Calculated properties

BaAgF6 (space group R-3m) / r²SCAN / magnetisation: 0.095 T / spin polarisation at Fermi level: 100 %
Co₂LuGe₂ (space group I4/mmm), uniaxial strain ∥ [001]: +3%, transverse dimensions constant / MS-B86bl / computed band gap: 0.0 eV